DFT results

1. GaPtRuFe (No. 216): DFT (r2SCAN) interband contribution to ε2 at 3 eV 19, interband contribution to ε2 at 5 eV 8.3